Simulation summary

DFT (r2SCAN) gives Sc2Co3Si (R-3m) a ρλ product along the least favorable axis of 20.0 ×10⁻¹⁶ Ω m² and a current spin polarization of 78 %.

DFT (r2SCAN) gives IrPd3B2 (C2/m, No. 12) a ρλ product along the least favorable axis of 19.9 ×10⁻¹⁶ Ω m².

DFT (r2SCAN) predicts that Er5Ru19P12 (P-62m, No. 189) has a ρλ product along the least favorable axis of 67.6 ×10⁻¹⁶ Ω m².

DFT (r2SCAN) gives Hf2Rh5AlB2 (P4/mbm, No. 127) a ρλ product along the least favorable axis of 47.2 ×10⁻¹⁶ Ω m².

DFT (r2SCAN) predicts that La2Rh6GeB (Pmmn, No. 59) has a ρλ product along the least favorable axis of 30.2 ×10⁻¹⁶ Ω m².

DFT (r2SCAN) gives La4MgGe2 (Cc, No. 9) a ρλ product along the least favorable axis of 76.6 ×10⁻¹⁶ Ω m².

r2SCAN+U gives Mn4O7F (P21) a ρλ product along the least favorable axis of 545 ×10⁻¹⁶ Ω m² and a current spin polarization of 100 %.

DFT (r2SCAN) predicts that YSc3S4 (Cmmm, No. 65) has a ρλ product along the least favorable axis of 10.5 ×10⁻¹⁶ Ω m².

DFT (r2SCAN) predicts that LaPd4Sb2 (P42/mnm, No. 136) has a ρλ product along the least favorable axis of 26.7 ×10⁻¹⁶ Ω m².

DFT (r2SCAN) gives TaCoB3 (Cmcm, No. 63) a ρλ product along the least favorable axis of 21.3 ×10⁻¹⁶ Ω m².

DFT (r2SCAN) predicts that HfMnNi6 (P63/mmc, No. 194) has a ρλ product along the least favorable axis of 14.6 ×10⁻¹⁶ Ω m² and a current spin polarization of 40 %.

DFT (r2SCAN) predicts that Ca2Ni3AlP4 (P-4m2, No. 115) has a ρλ product along the least favorable axis of 50.4 ×10⁻¹⁶ Ω m².

DFT (r2SCAN) gives BaCa4Si3 (P4/mmm, No. 123) a ρλ product along the least favorable axis of 166 ×10⁻¹⁶ Ω m².

DFT (r2SCAN) gives Au4Zn8Ga (Pmm2) a ρλ product along the least favorable axis of 18.8 ×10⁻¹⁶ Ω m².

DFT (r2SCAN) gives Sc2InN (R-3m) a ρλ product along the least favorable axis of 28.1 ×10⁻¹⁶ Ω m².

DFT (r2SCAN) predicts that Sr2Y3Sn4 (P21/c, No. 14) has a ρλ product along the least favorable axis of 226 ×10⁻¹⁶ Ω m² and a current spin polarization of 67 %.

DFT (r2SCAN) gives Ti4SnC2 (R-3m, No. 166) a ρλ product along the least favorable axis of 85.8 ×10⁻¹⁶ Ω m² and a current spin polarization of -17 %.

DFT (r2SCAN) gives La6Si2Sb (Immm, No. 71) a ρλ product along the least favorable axis of 45.8 ×10⁻¹⁶ Ω m² and a current spin polarization of 27 %.

r2SCAN+U gives Cu2AsO4 (I41/amd, No. 141) a ρλ product along the least favorable axis of 486 ×10⁻¹⁶ Ω m² and a current spin polarization of -100 %.

r2SCAN+rVV10 predicts that Co2SbTe2 (P63/mmc) has a ρλ product along the least favorable axis of 42.6 ×10⁻¹⁶ Ω m².

DFT (r2SCAN) gives Ca2Zn2Sn (Immm, No. 71) a ρλ product along the least favorable axis of 26.7 ×10⁻¹⁶ Ω m².

DFT (r2SCAN) gives Mg7Zn3 (C2/m) a ρλ product along the least favorable axis of 12.2 ×10⁻¹⁶ Ω m².

DFT (r2SCAN) predicts that beta-IrSn4 has a ρλ product along the least favorable axis of 28.2 ×10⁻¹⁶ Ω m².

DFT (r2SCAN) predicts that YScAl3Si2 (Cm, No. 8) has a ρλ product along the least favorable axis of 21.2 ×10⁻¹⁶ Ω m².